Task: estimate the r2SCAN+rVV10 result for Sr2Ca2Sb2O (I4/mmm, no. 139) (at 600 K).
Answer: κL,a 2.6 W m⁻¹ K⁻¹, lattice contribution to the b-axis thermal conductivity 2.6 W m⁻¹ K⁻¹ and c-axis lattice thermal conductivity 1.0 W m⁻¹ K⁻¹